We ran PBEsol+DMFT on tetragonal Mg2Zr2Mn (I4/mmm) (uniaxial strain ε = -3% along [110]) and found that its electronic heat capacity coefficient is 9.785 mJ/(mol K²).
We ran PBEsol+DMFT on monoclinic Rh2PdPtO4 (P2/m) (remark: doubtful: differences from other cells or methods may come from unequal k-meshes, smearings or other settings) and found that its electronic heat capacity coefficient is 4.992 mJ/(mol K²).